First-principles data

When VCoGe (space group Pnma, #62) is calculated with r2SCAN, the volume of the unit cell is 151.0 Å³, the number of formula units Z is 4 and the volume per atom is 12.58 Å³.